r2SCAN meta-GGA gives HfNiSi (F-43m) an averaged Hf self-IFC of 240 N/m, an averaged Ni self-IFC of 190 N/m and an averaged Si self-IFC of 164 N/m.

r2SCAN meta-GGA gives Ta2VO6 (P42/mnm) (+3% biaxial strain in the (001) plane) (remark: not the ground state; doubtful: two programs disagree under PBEsol) an extinction coefficient κ (λ = 589 nm) of 0.887 and an extinction coefficient κ (λ = 193 nm) of 1.235.

r2SCAN+U gives Na2CrCl2F2 (P-1) a magnetic moment per atom of 0.00 μ_B/atom.

DFT (PBEsol) predicts that a neutral Cr-on-Nb antisite in Nb2CrMn (P4/mmm) (32-atom cell, from the pure elements) has a formation energy E_f of 0.67 eV.

MS1 gives La2OSeF2 (R-3m) a calculated direct band gap of 3.312 eV.

HSE06 hybrid DFT gives LiNdTi2O6 (Pmc21) (remark: 4f levels left out) a calculated band gap Eg of 4.72 eV.

r2SCAN meta-GGA predicts that Zr2Rh3Ir3 (Pmmm) has an average volume of zirconium atoms by Bader partitioning of 11.3 Å³, an average volume of rhodium atoms by Bader partitioning of 15.6 Å³ and an average volume of iridium atoms by Bader partitioning of 17.7 Å³.

r2SCAN meta-GGA gives BaScIn (P4/nmm) a shear modulus of 18.6 GPa, a modulus of elasticity in tension of 46.7 GPa, a ν of 0.26, a ρ of 4.69 g/cm^3, a bulk modulus (K) of 32.1 GPa and a universal elastic anisotropy index of 0.70.